{"compound": "monoclinic AlGaIn2SeTe3", "space_group": "Cm", "method": "GGA-PBEsol", "speed of sound (shear waves, polycrystal) [km s⁻¹]": 1.496, "Debye temperature (elastic) [K]": 162.1}
{"compound": "monoclinic CHf5O2Zr", "space_group": "Cm", "method": "SevenNet-0 (machine-learned potential)", "speed of sound (shear waves, polycrystal) [km s⁻¹]": 1.847, "Debye temperature (elastic) [K]": 247.5}